formula  space group  system  theory  remark  result
langasite-type NbGa$_3$Ba$_3$Si$_2$O$_{14}$  -  T = 300 K  r²SCAN  -  κ$_{lat}$ 2.7 W m-1 K-1; isotopically pure lattice thermal conductivity 2.7 W m-1 K-1; κ$_{lat}$ (grain size 100 nm) 2.0 W m-1 K-1; lattice thermal diffusivity (D$_{lat}$) 1.3 mm²/s; volumetric specific heat at constant volume 2.14 MJ/(m³ K); C$_v$-weighted anharmonic phonon linewidth as % of frequency 2.6
SnFeCaSrO$_6$  F$\bar{4}$3m  -  HSE  doubtful: it includes the strain energy of another functional's geometry  enthalpy of formation -2.07 eV per atom
Co$_2$B  I4/mcm  biaxial ε$_∥$ = +0.8%, (001) plane  MACE-MPA-0 (machine-learned potential)  -  minimum optical phonon frequency ω$_{min}$ at the Γ point (imaginary modes negative) 149.7 cm⁻¹
ZnGaInO$_4$  P2/m  nearest-neighbor V$_{In}$–Sn$_{In}$ pair, alloy in an ordered configuration  PBE0  the host may rearrange around Sn_In–v_In(+1); the host may rearrange around v_In(0)  binding energy for Sn$_{In}$ (q = +1) + V$_{In}$ (q = 0) ⇌ (Sn$_{In}$–V$_{In}$) (q = +1) (energy released on pairing) 0.24 eV
C18H18Cl2N2  P21/c  -  r2SCAN+rVV10  -  m$_h$* (19° from c*) 4.1 mₑ; hole mass along the b-axis 4.8 mₑ; hole mass 19° off the a-axis 18 mₑ
IrGaSr$_3$O$_7$  Cm  -  r²SCAN  -  elastic constant C$_{46}$ -2.5 GPa
ordered Cs$_{0.5}$Rb$_{0.5}$PbBr$_3$  Pmn2$_1$  -  GGA-PBEsol  -  V/N 35.7 Å³/atom
Ga$_4$Au$_2$Y$_3$  C2/m  -  r²SCAN  -  density of states at the Fermi energy 0.32 per eV per atom
ScK$_3$F$_6$  P2$_1$/c  -  r2SCAN + SOC  -  spin splitting ΔE$_{VB}$ 0.00 meV; valence-band spin-splitting coefficient α 0.00 eV Å; conduction-electron spin splitting 0.00 meV; linear spin-splitting coefficient of the conduction band 0.00 eV Å
Bi$_4$Mg$_5$Ca  P$\bar{3}$m1  -  r2SCAN+rVV10  -  single-axis rms displacement u$_{rms}$ (Ca, 298 K) 0.123 angstrom; single-axis rms displacement u$_{rms}$ (Mg, 298 K) 0.136 angstrom; single-axis rms displacement u$_{rms}$ (Bi, 298 K) 0.116 angstrom
V$_6$Ti$_4$BaO$_{24}$  R$\bar{3}$  -  r2SCAN+U  -  V/N 15.2 Å³/atom
orthorhombic RbAsS3  Immm  -  M06-SX  doubtful  electron effective mass m* 1.38 mₑ